Computed values

With r2SCAN meta-GGA, we obtain for the zirconium–copper complex (Zr_Si–Cu_i) in quartz (SiO2) (P3221) a transition level ε(+/2+) measured from the VBM of 0.65 eV.
With r²SCAN+rVV10 with HSE06 band edges, we obtain for interstitial H in CuGa3As2Te2 (P-4m2) a transition level ε(−/+) measured from the VBM of 0.41 eV and a transition level ε(−/+) measured down from the CBM of 0.53 eV.
Calculations on the phosphorus–silicon complex (P_Si–Si_N) in β-Si3N4 with HSE06 hybrid DFT (remark: P_Si–Si_N(0) can rearrange into a lower defect; P_Si–Si_N(-1) can rearrange into a lower defect; P_Si–Si_N can rearrange into a lower defect) yield a transition level ε(−/0) measured from the VBM of 2.54 eV and a transition level ε(−/0) measured down from the CBM of 3.23 eV.
Calculations on a palladium interstitial in orthorhombic Pd(IO3)2 (Pbca) with r²SCAN+rVV10 with HSE06 band edges yield a transition level ε(+/2+) measured from the VBM of 0.70 eV, a transition level ε(+/2+) measured down from the CBM of 2.15 eV, a transition level ε(0/+) measured from the VBM of 1.61 eV, a transition level ε(0/+) measured down from the CBM of 1.24 eV, a transition level ε(−/0) measured from the VBM of 2.29 eV and a transition level ε(−/0) measured down from the CBM of 0.56 eV.
Calculations on aluminum at the zinc position in monoclinic Zn3Mo2O9 (P21/m) (position 2a, x/a = 0, y/b = 0, z/c = 0) with r²SCAN with HSE06 band edges (remark: further charges may be stable) yield a transition level ε(0/+) measured from the VBM of 3.15 eV and a transition level ε(0/+) measured down from the CBM of 1.34 eV.
Calculations on strontium at the silver position in monoclinic LaAg3P2S8 (C2/c) (8f site at (0.15, 0.11, 0.77)) with HSE06 hybrid DFT yield a transition level ε(−/+) measured from the VBM of 2.26 eV and a transition level ε(−/+) measured down from the CBM of 0.78 eV.
With HSE06 hybrid DFT, we obtain for a vacancy on the oxygen sublattice in tetragonal Ba2CaWO6 (I4/m) (4e site (0, 0, 0.27)) (remark: further charges may be stable) a transition level ε(+/2+) measured from the VBM of 3.73 eV, a transition level ε(+/2+) measured down from the CBM of 0.60 eV and a transition level ε(0/+) measured from the VBM of 4.01 eV.
Calculations on a vacancy on the oxygen sublattice in monoclinic SnHPO4 (P21/c) (4e site (0.49, 0.08, 0.77)) with DD-RSH-CAM (remark: further charges may be stable) yield a transition level ε(0/2+) measured from the VBM of 2.19 eV and a transition level ε(0/2+) measured down from the CBM of 3.49 eV.
With r2SCAN meta-GGA, we obtain for the silicon–nitrogen complex (Si_C–N_i) in 4H-SiC (P63mc) (remark: Si_C–N_i can rearrange into a lower defect) a transition level ε(−/+) measured from the VBM of 1.88 eV.
Calculations on a vacancy on the arsenic sublattice in orthorhombic As2SO6 (P21212) with r²SCAN+rVV10 with HSE06 band edges (remark: further charges may be stable) yield a transition level ε(0/+) measured from the VBM of 1.15 eV, a transition level ε(0/+) measured down from the CBM of 4.64 eV, a transition level ε(−/0) measured from the VBM of 1.30 eV, a transition level ε(−/0) measured down from the CBM of 4.49 eV, a transition level ε(3−/2−) measured from the VBM of 3.04 eV and a transition level ε(3−/2−) measured down from the CBM of 2.75 eV.
With HSE06 hybrid DFT, we obtain for a vacancy on the copper sublattice in stannite Cu2MgSnS4 a transition level ε(−/0) measured from the VBM of 0.11 eV and a transition level ε(−/0) measured down from the CBM of 1.37 eV.
Calculations on hydrogen at an interstitial site in monoclinic Ba3In2P4 (C2/c) with DD-RSH-CAM yield a transition level ε(−/+) measured from the VBM of 0.90 eV and a transition level ε(−/+) measured down from the CBM of 1.02 eV.
Calculations on interstitial Ge in Li4GeO4 (Cmcm) with r²SCAN with HSE06 band edges yield a transition level ε(0/2+) measured from the VBM of 3.71 eV and a transition level ε(0/2+) measured down from the CBM of 2.48 eV.
Calculations on interstitial S in chalcopyrite AgAlS2 (I-42d) with HSE06 hybrid DFT yield a transition level ε(0/+) measured from the VBM of 0.38 eV, a transition level ε(0/+) measured down from the CBM of 2.78 eV, a transition level ε(2−/0) measured from the VBM of 2.49 eV and a transition level ε(2−/0) measured down from the CBM of 0.66 eV.
Calculations on S vacancy in Nb3SBr7 (P3m1) with HSE06 hybrid DFT (remark: further charges may be stable) yield a transition level ε(0/+) measured from the VBM of 0.46 eV and a transition level ε(0/+) measured down from the CBM of 1.14 eV.
With r2SCAN meta-GGA, we obtain for the arsenic–nitrogen complex (As_Ge–N_O) in rutile GeO2 (P42/mnm) a transition level ε(0/+) measured from the VBM of 0.72 eV.